DFT results

Ti4HfRu (P4/mmm) was studied in hybrid DFT (HSE06), where its lowest Γ-point phonon frequency excluding acoustic modes (imaginary reported as negative) equals 85.25 1/cm.

ordered HgS0.4Se0.6 (R3m) (keeping the Cd5S2Se3 lattice) was studied in PET-OMAD-S (machine-learned potential), where its lowest Γ-point phonon frequency excluding acoustic modes (imaginary reported as negative) equals 12.71 1/cm.